First-principles data

Q: What does r2SCAN + SOC give for negative charge carriers (e⁻) in dilithium hexafluorozirconate [C2/c, monoclinic] (remark: The electrons are so heavy that they may hop rather than move in bands, which the calculation assumes)?
A: The Seebeck coefficient (1e+18 cm⁻³ doping, 600 K) is -814 μV/K, the Seebeck coefficient (1e+19 cm⁻³ doping, 600 K) is -616 μV/K, the Seebeck coefficient (1e+20 cm⁻³ doping, 600 K) is -417 μV/K and the Seebeck coefficient (1e+21 cm⁻³ doping, 600 K) is -215 μV/K.

Q: What does HSE06 give for hole carriers in TmAgSi [P-62m, hexagonal]?
A: The Seebeck coefficient (1e+18 cm⁻³ doping, 600 K) is -17 μV/K, the Seebeck coefficient (1e+19 cm⁻³ doping, 600 K) is -17 μV/K, the Seebeck coefficient (1e+20 cm⁻³ doping, 600 K) is -11 μV/K and the Seebeck coefficient (1e+21 cm⁻³ doping, 600 K) is 48 μV/K.

Q: What does r2SCAN + SOC give for negative charge carriers (e⁻) in BaPt2P3 [P2_1/c, monoclinic] (remark: The undoped crystal's own electrons and holes change the coefficient by 10 μV/K or more up to 10¹⁸ per cm³ at 300 K, up to 10²⁰ at 600 K and up to 10²⁰ at 900 K, and the second set's often at heavier doping and lower temperature too. Those values, of which some even have their sign reversed, hang on the gap, and on giving electrons and holes the same relaxation time. r2SCAN usually makes a gap too narrow. HSE06 gives these bands a gap of 0.46 eV)?
A: The Seebeck coefficient (1e+18 cm⁻³ doping, 600 K) is 23 μV/K, the Seebeck coefficient (1e+19 cm⁻³ doping, 600 K) is -65 μV/K, the Seebeck coefficient (1e+20 cm⁻³ doping, 600 K) is -234 μV/K and the Seebeck coefficient (1e+21 cm⁻³ doping, 600 K) is -89 μV/K.

Q: What does HSE06 + SOC give for negative charge carriers (e⁻) in BiAlAsO6 [P-31c, trigonal]?
A: The Seebeck coefficient (1e+18 cm⁻³ doping, 600 K) is 4 μV/K, the Seebeck coefficient (1e+19 cm⁻³ doping, 600 K) is 4 μV/K, the Seebeck coefficient (1e+20 cm⁻³ doping, 600 K) is 2 μV/K and the Seebeck coefficient (1e+21 cm⁻³ doping, 600 K) is -15 μV/K.

Q: What does HSE06 + SOC give for hole carriers in Ba8PtSi2O14 [C2/m, monoclinic] (remark: The holes are so heavy that they may hop rather than move in bands, which the calculation assumes)?
A: The Seebeck coefficient (1e+18 cm⁻³ doping, 600 K) is 731 μV/K, the Seebeck coefficient (1e+19 cm⁻³ doping, 600 K) is 532 μV/K, the Seebeck coefficient (1e+20 cm⁻³ doping, 600 K) is 333 μV/K and the Seebeck coefficient (1e+21 cm⁻³ doping, 600 K) is 117 μV/K.

Q: What does r2SCAN + SOC give for negative charge carriers (e⁻) in barite-type barium beryllium fluoride?
A: The Seebeck coefficient (1e+18 cm⁻³ doping, 600 K) is -505 μV/K, the Seebeck coefficient (1e+19 cm⁻³ doping, 600 K) is -309 μV/K and the Seebeck coefficient (1e+20 cm⁻³ doping, 600 K) is -132 μV/K.

Q: What does HSE06 + SOC give for holes in hexagonal Ge2Sb2Te5 [P-3m1]?
A: The Seebeck coefficient (1e+18 cm⁻³ doping, 600 K) is 273 μV/K, the Seebeck coefficient (1e+19 cm⁻³ doping, 600 K) is 300 μV/K and the Seebeck coefficient (1e+20 cm⁻³ doping, 600 K) is 178 μV/K.

Q: What does r2SCAN + SOC give for electrons in KBiSe2 [R-3m] (remark: The undoped crystal's own electrons and holes change the coefficient by 10 μV/K or more up to 10¹⁸ per cm³ at 900 K, and the second set's often at heavier doping and lower temperature too. Those values hang on the gap, and on giving electrons and holes the same relaxation time. r2SCAN usually makes a gap too narrow. HSE06 gives these bands a gap of 1.17 eV)?
A: The Seebeck coefficient (1e+18 cm⁻³ doping, 600 K) is -464 μV/K, the Seebeck coefficient (1e+19 cm⁻³ doping, 600 K) is -271 μV/K and the Seebeck coefficient (1e+20 cm⁻³ doping, 600 K) is -113 μV/K.

Q: What does HSE06 + SOC give for hole carriers in ordered MgTe0.75Se0.25 [R3m, rhombohedral]?
A: The Seebeck coefficient (1e+18 cm⁻³ doping, 600 K) is 542 μV/K, the Seebeck coefficient (1e+19 cm⁻³ doping, 600 K) is 346 μV/K, the Seebeck coefficient (1e+20 cm⁻³ doping, 600 K) is 170 μV/K and the Seebeck coefficient (1e+21 cm⁻³ doping, 600 K) is 86 μV/K.

Q: What does HSE06 + SOC give for electrons in Mg4Se3S [Pmn21]?
A: The Seebeck coefficient (1e+18 cm⁻³ doping, 600 K) is -391 μV/K, the Seebeck coefficient (1e+19 cm⁻³ doping, 600 K) is -202 μV/K and the Seebeck coefficient (1e+20 cm⁻³ doping, 600 K) is -65 μV/K.

Task: estimate the HSE06 + SOC result for hole carriers in Sr3GaN3 [P6_3/m, hexagonal].
Answer: Seebeck coefficient (1e+18 cm⁻³ doping, 600 K) 762 μV/K, Seebeck coefficient (1e+19 cm⁻³ doping, 600 K) 563 μV/K, Seebeck coefficient (1e+20 cm⁻³ doping, 600 K) 366 μV/K and Seebeck coefficient (1e+21 cm⁻³ doping, 600 K) 173 μV/K

Q: What does r2SCAN + SOC give for negative charge carriers (e⁻) in CuAu-ordered In0.5Al0.5As?
A: The Seebeck coefficient (1e+18 cm⁻³ doping, 600 K) is -295 μV/K, the Seebeck coefficient (1e+19 cm⁻³ doping, 600 K) is -131 μV/K and the Seebeck coefficient (1e+20 cm⁻³ doping, 600 K) is -96 μV/K.

Q: What does r2SCAN + SOC give for holes in KLiSi2O5 [P21] (remark: The holes are so heavy that they may hop rather than move in bands, which the calculation assumes)?
A: The Seebeck coefficient (1e+18 cm⁻³ doping, 600 K) is 844 μV/K, the Seebeck coefficient (1e+19 cm⁻³ doping, 600 K) is 646 μV/K, the Seebeck coefficient (1e+20 cm⁻³ doping, 600 K) is 447 μV/K and the Seebeck coefficient (1e+21 cm⁻³ doping, 600 K) is 246 μV/K.

Task: estimate the HSE06 + SOC result for negative charge carriers (e⁻) in pyrite-type SiN2.
Answer: Seebeck coefficient (1e+18 cm⁻³ doping, 600 K) -729 μV/K, Seebeck coefficient (1e+19 cm⁻³ doping, 600 K) -531 μV/K, Seebeck coefficient (1e+20 cm⁻³ doping, 600 K) -335 μV/K and Seebeck coefficient (1e+21 cm⁻³ doping, 600 K) -160 μV/K

Q: What does r2SCAN + SOC give for holes in Zn2TiO4 [Imma]?
A: The Seebeck coefficient (1e+18 cm⁻³ doping, 600 K) is 673 μV/K, the Seebeck coefficient (1e+19 cm⁻³ doping, 600 K) is 476 μV/K, the Seebeck coefficient (1e+20 cm⁻³ doping, 600 K) is 284 μV/K and the Seebeck coefficient (1e+21 cm⁻³ doping, 600 K) is 135 μV/K.

Task: estimate the r2SCAN + SOC result for electrons in Y6NiBr10 [P-1] (remark: The undoped crystal's own electrons and holes change the coefficient by 10 μV/K or more up to 10¹⁸ per cm³ at 600 K and up to 10¹⁹ at 900 K, and the second set's often at heavier doping and lower temperature too. Those values hang on the gap, and on giving electrons and holes the same relaxation time. r2SCAN usually makes a gap too narrow. HSE06 gives these bands a gap of 0.86 eV).
Answer: Seebeck coefficient (1e+18 cm⁻³ doping, 600 K) -471 μV/K, Seebeck coefficient (1e+19 cm⁻³ doping, 600 K) -454 μV/K, Seebeck coefficient (1e+20 cm⁻³ doping, 600 K) -266 μV/K and Seebeck coefficient (1e+21 cm⁻³ doping, 600 K) -92 μV/K

Task: estimate the r2SCAN + SOC result for electrons in RuSe2 [Pa-3] (remark: The undoped crystal's own electrons and holes change the coefficient by 10 μV/K or more up to 10¹⁸ per cm³ at 600 K and up to 10¹⁹ at 900 K, and the second set's often at heavier doping and lower temperature too. Those values hang on the gap, and on giving electrons and holes the same relaxation time. r2SCAN usually makes a gap too narrow. HSE06 gives these bands a gap of 1.24 eV).
Answer: Seebeck coefficient (1e+18 cm⁻³ doping, 600 K) -326 μV/K, Seebeck coefficient (1e+19 cm⁻³ doping, 600 K) -244 μV/K and Seebeck coefficient (1e+20 cm⁻³ doping, 600 K) -92 μV/K

Task: estimate the r2SCAN + SOC result for negative charge carriers (e⁻) in BaYAuTe2Se [Cmcm, orthorhombic] (remark: The undoped crystal's own electrons and holes change the coefficient by 10 μV/K or more up to 10¹⁸ per cm³ at 900 K, and the second set's often at heavier doping and lower temperature too. Those values hang on the gap, and on giving electrons and holes the same relaxation time. r2SCAN usually makes a gap too narrow. HSE06 gives these bands a gap of 1.18 eV).
Answer: Seebeck coefficient (1e+18 cm⁻³ doping, 600 K) -552 μV/K, Seebeck coefficient (1e+19 cm⁻³ doping, 600 K) -356 μV/K, Seebeck coefficient (1e+20 cm⁻³ doping, 600 K) -175 μV/K and Seebeck coefficient (1e+21 cm⁻³ doping, 600 K) -59 μV/K

Task: estimate the HSE06 + SOC result for negative charge carriers (e⁻) in ordered Ba1.5Ca0.5GeO4 [P-3m1, trigonal].
Answer: Seebeck coefficient (1e+18 cm⁻³ doping, 600 K) -465 μV/K, Seebeck coefficient (1e+19 cm⁻³ doping, 600 K) -271 μV/K and Seebeck coefficient (1e+20 cm⁻³ doping, 600 K) -105 μV/K

Task: estimate the HSE06 + SOC result for hole carriers in BiNb3O9 [P2_1/m, monoclinic].
Answer: Seebeck coefficient (1e+18 cm⁻³ doping, 600 K) 720 μV/K, Seebeck coefficient (1e+19 cm⁻³ doping, 600 K) 522 μV/K, Seebeck coefficient (1e+20 cm⁻³ doping, 600 K) 324 μV/K and Seebeck coefficient (1e+21 cm⁻³ doping, 600 K) 133 μV/K

Task: estimate the r2SCAN + SOC result for holes in HgIn2S4 [Fd-3m] (remark: The undoped crystal's own electrons and holes change the coefficient by 10 μV/K or more up to 10¹⁹ per cm³ at 900 K, and the second set's often at heavier doping and lower temperature too. Those values hang on the gap, and on giving electrons and holes the same relaxation time. r2SCAN usually makes a gap too narrow. HSE06 gives these bands a gap of 1.42 eV).
Answer: Seebeck coefficient (1e+18 cm⁻³ doping, 600 K) 773 μV/K, Seebeck coefficient (1e+19 cm⁻³ doping, 600 K) 576 μV/K, Seebeck coefficient (1e+20 cm⁻³ doping, 600 K) 378 μV/K and Seebeck coefficient (1e+21 cm⁻³ doping, 600 K) 180 μV/K

Q: What does HSE06 + SOC give for hole carriers in cubic perovskite caesium cadmium fluoride?
A: The Seebeck coefficient (1e+18 cm⁻³ doping, 600 K) is 752 μV/K, the Seebeck coefficient (1e+19 cm⁻³ doping, 600 K) is 554 μV/K, the Seebeck coefficient (1e+20 cm⁻³ doping, 600 K) is 356 μV/K and the Seebeck coefficient (1e+21 cm⁻³ doping, 600 K) is 158 μV/K.

Q: What does HSE06 + SOC give for hole carriers in clinopyroxene magnesium metagermanate [C2/c, monoclinic]?
A: The Seebeck coefficient (1e+18 cm⁻³ doping, 600 K) is 748 μV/K, the Seebeck coefficient (1e+19 cm⁻³ doping, 600 K) is 549 μV/K, the Seebeck coefficient (1e+20 cm⁻³ doping, 600 K) is 353 μV/K and the Seebeck coefficient (1e+21 cm⁻³ doping, 600 K) is 168 μV/K.

Task: estimate the r2SCAN + SOC result for negative charge carriers (e⁻) in ordered BeGe0.5Si0.5As2 [I-4, tetragonal] (remark: The undoped crystal's own electrons and holes change the coefficient by 10 μV/K or more up to 10¹⁸ per cm³ at 900 K, and the second set's often at heavier doping and lower temperature too. Those values hang on the gap, and on giving electrons and holes the same relaxation time. r2SCAN usually makes a gap too narrow. HSE06 gives these bands a gap of 1.15 eV).
Answer: Seebeck coefficient (1e+18 cm⁻³ doping, 600 K) -445 μV/K, Seebeck coefficient (1e+19 cm⁻³ doping, 600 K) -253 μV/K and Seebeck coefficient (1e+20 cm⁻³ doping, 600 K) -102 μV/K